Computed values

Calculations on Sr3CaSn4O12 (space group Pm) (at 600 K) with r²SCAN yield a lattice thermal conductivity (a) of 2.6 W/(m K), a lattice thermal conductivity (b) of 2.5 W/(m K) and a lattice thermal conductivity (c) of 2.5 W/(m K).